compound  space group  functional  result
P3121 Se(10-10) on P63mc CdSe(0001)A  -  r2SCAN+rVV10  work of separation (WoS) 0.31 J m-2; d_min (film–substrate) 3.10 Å; interface dipole potential -0.39 eV
Cu5CdSi8O20(OH)4  P-1  r2SCAN+U+rVV10  density 3.79 g/cm3; energy above the convex hull of competing phases 24 meV per atom